DFT results

r2SCAN meta-GGA gives titanium tin oxide (TiSn₇O₁₆) (C2) a cell volume V (Z = 2) of 562.4 Å³ and a volume per atom of 11.72 Å³.

r2SCAN meta-GGA predicts that intermetallic Sc₂Ag (I4/mmm) has a volume of the unit cell (Z = 2) of 129.5 Å³.

DFT-LDA gives InGaPSb (P222₁) a volume of the unit cell (8 atoms) of 208.5 Å³.

PET-OMat-S (machine-learned potential) gives TaWCu6 (P-6m2) a cell volume V of 105.4 Å³ and a number of formula units Z of 1.

r2SCAN meta-GGA gives zirconium copper silicide (Zr₂Cu₃Si) (R3̄m) a unit-cell volume (hexagonal axes, Z = 3) of 269.7 Å³.

HISS predicts that hafnium gallium silicide (HfGaSi) (Imma) has a unit cell volume (Z = 4) of 191.6 Å³.

r2SCAN+rVV10 gives NiC4N4H4 (C2/m) a cell volume V (Z = 6) of 985.1 Å³.

r2SCAN meta-GGA predicts that Sr2Ga2Si3O9 (R3) has a cell volume (hexagonal axes) of 1500 Å³ and a number of atoms in the cell of 96.

r2SCAN meta-GGA gives intermetallic ZrCo₂Be₂ (C2/m) a unit-cell volume of 119.6 Å³ and a number of atoms in the cell of 10.

r2SCAN+rVV10 predicts that Ca2(O2)F2 (P21/m) has a cell volume of 151.7 Å³, a number of atoms in the cell of 12 and a volume per atom of 12.64 Å³.

r2SCAN meta-GGA gives MgZn₃S₂Se₂ (P3m1) a volume of the conventional unit cell of 175.3 Å³ and a number of formula units Z of 1.

DFT (PBEsol) gives intermetallic Hf₅Pd₂ (I4/mmm) a cell volume V (14 atoms) of 271.0 Å³.